Simulation summary

Crystal & Space group & System & Functional & Remark & Result \\
\hline
Ge$_3$S$_4$Te$_2$ & C2/m, no. 12 & - & rVV10 & without LO-TO splitting & highest Γ-point phonon frequency 323 1/cm \\
rocksaline MgMoN$_2$ & - & Mg-on-Mo antisite & HSE & - & E(−1/−2) - E$_{VBM}$ 0.36 eV; E$_{CBM}$ - E(−1/−2) 0.88 eV \\
Gd2NF3 & C2/m & - & r²SCAN & - & T$_{CW}$ -11 K \\
Ga4P2AsSb & P3m1 & +2% uniaxial strain along [1-100], other dimensions held & GFN1-xTB (tight binding) & - & lowest q = 0 optical phonon frequency ν$_{opt}$ (minus sign if imaginary) 31.48 1/cm \\
ZrAuAl & F$\bar{4}$3m, no. 216 & biaxially strained by -1% in the (001) plane & EAM (force field) & - & strain energy 0.006 meV/atom; average in-plane normal stress (+ tensile, − compressive) 0.002 GPa \\
K$_3$Y(PO$_4$)$_2$ & P$\bar{3}$m1, no. 164 & - & r2SCAN shifted to the HSE06 gap & - & threshold energy for direct absorption of 1 per micrometer 7.02 eV; computed onset–gap separation (E$_{onset}$ − E$_{gap}$) 0.28 eV; threshold energy for direct absorption of 10 per micrometer 7.52 eV; direct optical absorption coefficient α at λ = 589 nm 0.00 per μm; ideal solar cell efficiency η (thickness L = 0.5 μm, direct absorption) 0.0 % \\
TbSF & P4/nmm, no. 129 & vanadium atom occupying a Tb lattice site, growth conditions giving the lowest defect formation energy & r2SCAN with HSE06 band edges & - & formation energy with the Fermi level at midgap 1.63 eV \\
Nb$_3$GaN & Cmcm, no. 63 & biaxially strained by -0.8% in the (001) plane & GGA-PBEsol & - & D(E) averaged from about 0.2 eV below to about 0.2 eV above E$_F$ 0.502 states/eV per atom; strain energy 2.261 meV/atom; average in-plane normal stress (+ tensile, − compressive) -3.225 GPa \\
Tl$_2$PbNpF$_8$ & I$\bar{4}$m2, no. 119 & 237Np Mössbauer spectroscopy & r²SCAN & - & Np Mössbauer isomer shift with respect to NpAl$_2$ -4 mm/s \\
LuAlBr$_4$Cl$_2$ & C2, no. 5 & - & HSE06+D3 & - & crystallographic density D$_x$ 4.129 g/cm3; nearest-neighbor distance averaged over all atoms 2.455 Å; unit-cell edge length a 6.569 Å; lattice parameter b 11.49 Å; length of lattice vector c 6.630 Å; conventional unit cell angle β 107.8 deg \\
CrCoB$_8$ & P2/m, no. 10 & (011) surface & r²SCAN & - & electron work function 5.05 eV \\
ZrV4Hf & F-43m & - & HSE & - & lowest q = 0 optical phonon frequency ν$_{opt}$ (minus sign if imaginary) -138.1 1/cm \\
AgCoSe$_2$ & R3m, no. 160 & - & r²SCAN & - & average atomic basin volume of silver from Bader analysis 22.0 Å3; average atomic basin volume of cobalt from Bader analysis 10.2 Å3; average atomic basin volume of selenium from Bader analysis 21.8 Å3 \\
HfFeGa5 & P4/mmm & -2.4% uniaxial strain along [100] & PET-OMAD-S (machine-learned potential) & - & volume 15.4 A^3/atom \\
PdP$_2$O$_7$ & P2$_1$/c, no. 14 & evaluated at temperature T = 600 K & r²SCAN & - & κ$_L$ along a 3.1 W/mK; lattice thermal conductivity κ$_l$ in the b direction 2.9 W/mK; κ$_L$ along c 4.1 W/mK \\
V$_4$C$_3$ & Cmmm, no. 65 & - & PET-MAD-S 1.6 (machine-learned potential) & - & lowest q = 0 optical phonon frequency ν$_{opt}$ (minus sign if imaginary) 162.7 1/cm \\